Nb7B6C3 [Cmmm] | r2SCAN | net moment 0.00 μB per formula unit
Au₂SiTe₃ [Cmc2₁] | r²SCAN+rVV10 | net magnetic moment per formula unit 0.00 μB
Li2AgAlAs2 [P42/nnm] | r²SCAN+rVV10 | total spin moment per formula unit 0.00 μB
C15 GdIr₂ | PBE0 | total magnetic moment 7.13 μB/formula unit
RaAgSb [P6₃/mmc] | r²SCAN+rVV10 | total magnetic moment 0.00 μB per formula unit
Zr₃NiGe₂ [Pnma] | r2SCAN | net moment 0.00 μB/formula unit
CsV₂AsO₈ [P3̄] | r2SCAN | net moment 0.00 μB per formula unit
RbAmO2F2 [R-3m] | HSE12s (remark: another spin order may be lower) | magnetic moment per formula unit 4.00 μB